At the OFR2 level, Pd7Hg intermetallic (Fm-3m, no. 225) shows a conventional cell volume of 487.4 Å³, a number of atoms in the cell of 32 and a volume per atom of 15.23 Å³. According to r2SCAN+rVV10, C2O2N2Br2 (P212121) has a conventional cell volume of 574.4 Å³ and a number of atoms in the cell of 32. At the PET-OMAD-S (machine-learned potential) level, Sr2PdPtSn6 intermetallic (Amm2, no. 38) shows a conventional cell volume (20 atoms) of 513.7 Å³. According to r2SCAN meta-GGA, lanthanum copper nickel oxide (La2Cu3Ni2O8) (I4/mmm, no. 139) has a conventional cell volume of 342.9 Å³ and a number of atoms in the cell of 30. According to PET-OMat-S+D3(BJ) (machine-learned potential), wurtzite ZnO (P6_3mc, no. 186) has a conventional cell volume of 48.53 Å³ and a number of formula units Z of 2. According to PET-OMat-S (machine-learned potential), DyY intermetallic (R-3m, no. 166) has a conventional cell volume (hexagonal axes) of 190.8 Å³ and a number of atoms in the cell of 6. According to HSE06+D3, vanadium niobium oxide (VNbO5) (P4/nmm, no. 129) has a conventional cell volume of 191.1 Å³, a number of atoms in the cell of 14 and a volume per atom of 13.65 Å³. According to vdW-DF2, WTe2 (Pmn21) has a conventional cell volume (Z = 4) of 359.9 Å³.